{"formula": "SrAu₂Sb", "sg": "Cmcm", "xc": "r2SCAN", "energy above hull (E_hull) [meV per atom]": 112, "cohesive energy [eV/atom]": 3.45, "DOS at EF [per eV per atom]": 0.45, "bare electronic specific heat coefficient γ [mJ/(mol K²)]": 4.20, "theoretical density [g/cm^3]": 10.34, "formation energy per atom including spin-orbit coupling [eV/atom]": -0.651}
{"formula": "CaCu₂Au₁₀", "sg": "Fmmm", "xc": "r2SCAN", "energy above hull (E_hull) [meV per atom]": 17, "cohesive energy [eV/atom]": 3.61, "DOS at EF [per eV per atom]": 0.27, "bare electronic specific heat coefficient γ [mJ/(mol K²)]": 8.3, "theoretical density [g/cm^3]": 15.17, "formation energy per atom including spin-orbit coupling [eV/atom]": -0.215}